Within r²SCAN, La$_{2}$HfO$_{5}$ [Pnma, #62] is found to have a phonon free energy at 50 K of 55 meV atom⁻¹, a phonon free energy at 100 K of 53 meV atom⁻¹, a phonon free energy at 200 K of 41 meV atom⁻¹, a phonon free energy at 298 K of 21 meV atom⁻¹, a phonon free energy at 600 K of -79 meV atom⁻¹ and a phonon free energy at 1000 K of -268 meV atom⁻¹.
Electrons in BaMgSi [P4/nmm] was studied in HSE06+SOC, where its thermopower S with 1e+18 carriers/cm³ at 600 K equals 23 uV/K, its thermopower S with 1e+19 carriers/cm³ at 600 K equals 22 uV/K, its thermopower S with 1e+20 carriers/cm³ at 600 K equals 11 uV/K and its thermopower S with 1e+21 carriers/cm³ at 600 K equals -31 uV/K.
NbWSSe$_{3}$ [P3m1, #156] (at 8 GPa) was studied in r2SCAN+D3(BJ), where its minimum optical phonon frequency ω$_{min}$ at the Γ point (imaginary modes negative) equals 37.61 cm⁻¹.
P on S's site in Ta2Ni3S8 [Pbam] (site 4g at 0.01 0.85 0, in the growth that favours it most) was studied in r2SCAN with HSE06 band edges, where its formation energy in the -1 charge state with the Fermi level at the valence band maximum equals 2.09 eV.
Within r²SCAN, La$_{3}$NiPd [P2$_{1}$/m, #11] is found to have a bare plasma frequency ω$_{pl}$ of 2.20 eV, a √⟨v_F²⟩ of 2.50 ×10⁵ m/s, a resistivity–mean free path product (ρλ) of 27.4 ×10⁻¹⁶ Ω m², a smallest intraband plasma frequency of 1.87 eV, a Drude plasma energy (maximum over directions) of 2.69 eV and a product of resistivity and electron mean free path along the most favourable axis of 19.5 ×10⁻¹⁶ Ω m².
CuAu-ordered GaAs$_{0.5}$Sb$_{0.5}$ was studied in GGA-PBEsol, where its average volume per atom equals 26 Å^3/atom.
Within r²SCAN, MnNiCu2 [I-4m2] is found to have a 400–700 nm absorption cross section per volume of a sphere in water in the small-particle limit of 16 μm²/μm³ and a 700–1350 nm absorption cross section per volume of a sphere in water in the small-particle limit of 5.8 μm²/μm³.
MgIn2S4 [P-1] was studied in r2SCAN+rVV10, where its hole density-of-states effective mass equals 7.3 m_0, its valence band effective density of states N$_{v}$ at room temperature equals 5e+20 cm⁻³ and its energy spacing of the two uppermost valence bands equals 0.00 eV.
Within HSEsol, Bi$_{3}$GeS$_{6}$ [R-3, #148] is found to have an average volume per atom of 25 Å^3/atom.
Within rVV10, C$_{6}$H$_{14}$O$_{5}$ [C2, #5] (at 4.5 GPa) is found to have an electron effective mass of 2.90 m_0.
LiTl3Zr3S8 [R-3m] was studied in r²SCAN, where its shortest Zr–S distance equals 2.55 Å, its shortest Li–S distance equals 2.65 Å and its shortest Tl–S distance equals 3.14 Å.
Within r2SCAN+SOC, Ca$_{2}$MgAs$_{2}$ [Cmc2$_{1}$, #36] is found to have an undoped a-axis Seebeck coefficient at 900 K of -698 uV/K and a c-axis Seebeck coefficient α$_{c}$ (undoped, T = 900 K) of 65 uV/K.
Within r2SCAN, from the optical spectrum, Cu$_{2}$Zn$_{3}$Se$_{5}$ [R3m, #160] is found to have a ħω_p (Drude) of 2.62 eV.
C$_{6}$H$_{6}$N$_{10}$O$_{10}$ [P2$_{1}$/c, #14] was studied in HSE, where its computed electronic band gap equals 2.9 eV.
HfAu$_{2}$Zn [P4/mmm, #123] was studied in r²SCAN, where its quadrupole asymmetry parameter for hafnium equals 0.00, its electric field gradient (EFG) V$_{zz}$ at zinc nuclei equals 0.22 ×10²¹ V/m² and its quadrupole asymmetry parameter for zinc equals 0.00.
RbSc$_{6}$N$_{3}$S$_{4}$ [P-3m1, #164] was studied in r²SCAN, where its average volume per atom equals 16 Å^3/atom.
La$_{2}$InSn$_{2}$ [P4/mbm, #127] was studied in r²SCAN, where its bare plasma frequency ω$_{pl}$ equals 3.01 eV, its √⟨v_F²⟩ equals 4.39 ×10⁵ m/s, its resistivity–mean free path product (ρλ) equals 24.7 ×10⁻¹⁶ Ω m², its smallest intraband plasma frequency equals 2.75 eV, its Drude plasma energy (maximum over directions) equals 3.46 eV and its product of resistivity and electron mean free path along the most favourable axis equals 18.2 ×10⁻¹⁶ Ω m².
Within r2SCAN+rVV10, C15H16INO [P-1] is found to have an electric field gradient (EFG) V$_{zz}$ at oxygen nuclei of 16.7 ×10²¹ V/m², a quadrupole asymmetry parameter for oxygen of 0.58, a magnitude of the O quadrupole coupling constant of 10.3 MHz, a highest NQR transition frequency for O of 2.93 MHz, an electric field gradient (EFG) V$_{zz}$ at nitrogen nuclei of -3.17 ×10²¹ V/m² and a quadrupole asymmetry parameter for nitrogen of 0.20.
In$_{5}$S$_{7}$ [C2/m, #12] was studied in r2SCAN with the coupling to phonons, where its Sommerfeld constant from r2SCAN with any spin-orbit coupling correction included equals 3.49 mJ/(mol K²).
The (010) facet of LaScC [Pmmn, #59] (18.3 Å thick film) was studied in r²SCAN, where its near-Fermi-level density of states (DOS, window half-width ≈ 0.2 eV) equals 0.786 states/eV per atom.
Within r²SCAN, Pd$_{13}$Te$_{3}$ [Fd-3m, #227] is found to have a palladium 4d density of states at the Fermi energy per eV per palladium atom of 0.43, a tellurium 5s density of states at the Fermi energy per eV per tellurium atom of 0.11 and a tellurium 5p density of states at the Fermi energy per eV per tellurium atom of 0.50.
CsAlSeS [Ama2, #40] (uniaxially strained by -0.5% along [001]) was studied in GGA-PBEsol, where its computed electronic band gap equals 3.0 eV.
Within GGA-PBEsol, the (110) facet of RhCo$_{2}$Ni [P4mm, #99] (3.6 Å thick film) is found to have a net magnetization of 1.4 μ_B/atom.
In2Al5N4As3 [Cm] was studied in GGA-PBEsol, where its minimum optical phonon frequency ω$_{min}$ at the Γ point (imaginary modes negative) equals 54.22 cm⁻¹.
C$_{14}$H$_{14}$Cl$_{2}$CuN$_{2}$O$_{2}$ [P-1, #2] was studied in r2SCAN+rVV10, where its density-of-states mass of conduction electrons equals 11 m_0, its electron effective density of states (Nc) at room temperature equals 8.8e+20 cm⁻³, its splitting between the lowest CB and the next like-spin CB equals 0.31 eV, its E$_{CBM}$(opposite spin) − E$_{CBM}$ equals 0.33 eV, its hole effective mass m$_{p}$* equals 36 m_0 and its hole density-of-states effective mass equals 12 m_0.
tetragonal Cs2PdI2Br4 [I4/mmm, #139] was studied in HSE06+SOC, where its intrinsic a-axis conductivity normalised by the relaxation time τ at 600 K equals 9.8e-05 ×10¹⁸ per Ω m s, its intrinsic a-axis conductivity normalised by the relaxation time τ at 900 K equals 0.0044 ×10¹⁸ per Ω m s, its undoped electrical conductivity over relaxation time along the c axis at 600 K equals 0.0013 ×10¹⁸ per Ω m s and its undoped electrical conductivity over relaxation time along the c axis at 900 K equals 0.074 ×10¹⁸ per Ω m s.
type-II clathrate Ge [Fd-3m] was studied in r2SCAN+SOC (remark: The undoped crystal's own electrons and holes change the coefficient by 10 μV/K or more up to 10¹⁸ per cm³ at 900 K, and the second set's often at heavier doping and lower temperature too. Those values hang on the gap, and on giving electrons and holes the same relaxation time. r2SCAN usually makes a gap too narrow. In the DFT code and without spin-orbit coupling, HSE06 gives these bands a gap of 1.43 eV), where its intrinsic conductivity per unit relaxation time (σ/τ) at T = 600 K equals 0.00047 ×10¹⁸ per Ω m s and its intrinsic conductivity per unit relaxation time (σ/τ) at T = 900 K equals 0.028 ×10¹⁸ per Ω m s.
Al$_{5}$P$_{2}$AsBi$_{2}$ [I-4m2, #119] was studied in PET-MAD-S 1.6 (machine-learned potential), where its second-order elastic constant C$_{44}$ equals 45.11 GPa, its polycrystalline Poisson's ratio ν (Hill average) equals 0.261, its longitudinal sound velocity v$_{l}$ (polycrystalline) equals 4.865 km/s, its isotropic aggregate V$_{S}$ equals 2.766 km/s and its θ$_{D}$ from the mean sound velocity equals 312.1 K.
Ag$_{2}$SnSb [C2/m, #12] was studied in r²SCAN, where its ΔH$_{f}$ equals 0.1 eV per atom.
SrB2PtO6 [R-3] (+3% biaxial strain in the (11-20) plane, other dimensions held) was studied in HSE, where its computed E$_{g}$ (direct) equals 3.995 eV.
Tl$_{2}$TbTmS$_{4}$ [P2/m, #10] was studied in HSE (remark: 4f levels left out), where its computed min. direct gap equals 2.36 eV, its computed band gap with SOC equals 1.78 eV and its computed smallest same-k valence-to-conduction gap with SOC equals 2.31 eV.
Within r²SCAN, Na$_{3}$Mn$_{2}$ScSe$_{6}$ [C2/m, #12] is found to have an average volume per atom of 22 Å^3/atom.